formula, space group, theory, mean separation ⟨d⟩ between arsenic and its 6 closest neighbors [Å]
monoclinic BiAs3SeTe5, Cm, PBE+D3(BJ), 2.924